First-principles data

GeNRhSr (No. 129); r²SCAN; unsigned quadrupole coupling constant (QCC) of N 1.28 MHz; highest pure quadrupole resonance frequency of nitrogen 0.960 MHz
F6In2Si (No. 225); r²SCAN+rVV10; volume per atom 16 Å³ per atom
Ti2Pt2GeSi (R3m); PBEsol; wavenumber of the lowest-lying optical phonon at the Brillouin zone centre (negative if imaginary) 89.83 cm-1; average lattice thermal conductivity at 300 K 23.97 W/(m K); lattice contribution to the thermal conductivity normal to the c axis at 300 K 24.16 W/(m K); c-axis component of the lattice thermal conductivity tensor at 300 K 23.58 W/(m K); average lattice thermal conductivity of the isotopically pure crystal at 300 K 24.53 W/(m K)
AgZn (No. 63); r²SCAN; spectral reflectance R(λ) at 450 nm 61 %; spectral reflectance R(λ) at 550 nm 70 %; spectral reflectance R(λ) at 633 nm 75 %; spectral reflectance R(λ) at 650 nm 76 %
Fm-3m Cs2PbCl6(110) on Pn-3m Cu2O(110); r²SCAN+rVV10; shortest film–substrate distance 2.10 Å
CdGaSSb (No. 160), Ni_Ga, under the most favorable growth conditions for the defect; r²SCAN+rVV10 with HSE06 band edges; defect formation energy of the 0 charge state for EF at the valence band edge 1.84 eV; defect formation energy of the -1 charge state for EF at the valence band edge 2.04 eV; defect formation energy of the -2 charge state for EF at the valence band edge 3.14 eV
BiSb2Sc6Te3 (No. 12); r²SCAN+rVV10; ħω_p (intraband, unscreened) 3.72 eV; unscreened plasma energy (minimum over polarisation directions) 3.35 eV; position of the lowest plasmon resonance 16.08 eV; solar absorptance of an opaque sample 60 %; T_lum (film thickness 10 nm) 41 %; hyperbolic bandwidth 0.00 eV
Bi5La8Zn (No. 82); r²SCAN+rVV10; calculated band gap including spin-orbit coupling 0.00 eV